Formula, Space group, System, Method, Remark, Result
amorphous In61Zn30Sn9 oxide, -, -, r2SCAN+rVV10, a learned potential made the glass, mass per unit volume 6.59 g cm⁻³
Y9CN5F6, Cm, -, r2SCAN, -, theoretical density 5.49 g cm⁻³; formation energy ΔEcp relative to the most competing phases 8 meV/atom; atomization energy per atom 6.23 eV per atom; N(EF) 0.14 per eV per atom
Pd4Zn3Al, I4/mmm, -, r2SCAN, -, theoretical density 9.62 g cm⁻³; formation energy ΔEcp relative to the most competing phases 12 meV/atom; atomization energy per atom 3.71 eV per atom; N(EF) 0.38 per eV per atom
AgMgScSe3, R3m, -, r2SCAN, -, theoretical density 4.92 g cm⁻³; atomization energy per atom 4.00 eV per atom
Pd5Zn5Sb, P3m1, -, r2SCAN+rVV10, -, theoretical density 9.71 g cm⁻³; formation energy ΔEcp relative to the most competing phases 33 meV/atom; atomization energy per atom 3.55 eV per atom; N(EF) 0.30 per eV per atom
amorphous Sn0.57Zn0.2Ga0.14Al0.09O1.685, -, -, r2SCAN+rVV10, a learned potential made the glass, mass per unit volume 5.98 g cm⁻³
amorphous Ga0.6Sn0.16In0.13Zn0.11O1.525, -, -, r2SCAN+rVV10, a learned potential made the glass, density (d) 5.768 g cm⁻³; Young's modulus (Y) 115.873 GPa; ⟨CN_cation⟩ 4.878; mean bond length 1.970 angstrom; formation energy -1.891 eV per atom
Ba2Al2O3(O2)2, C2, non-spin-polarized, r2SCAN, -, theoretical density 4.21 g cm⁻³; atomization energy per atom 5.42 eV per atom
DyCu2Al5, Immm, -, r2SCAN, -, theoretical density 5.30 g cm⁻³; formation energy ΔEcp relative to the most competing phases 17 meV/atom; N(EF) 0.27 per eV per atom
Mg3Ga2Se6, C2, -, r2SCAN, -, theoretical density 4.00 g cm⁻³; formation energy ΔEcp relative to the most competing phases 30 meV/atom; atomization energy per atom 3.46 eV per atom
Sc15Mo8ReO48, Fmm2, -, HSEsol, -, theoretical density 4.88 g cm⁻³; formation energy ΔEcp relative to the most competing phases 60 meV/atom
amorphous Si0.69Zr0.15Y0.09B0.07O1.92, -, -, r2SCAN+rVV10, a learned potential made the glass, density (d) 2.955 g cm⁻³; Young's modulus (Y) 70.794 GPa; ⟨CN_cation⟩ 4.397; mean bond length 1.795 angstrom; formation energy -3.093 eV per atom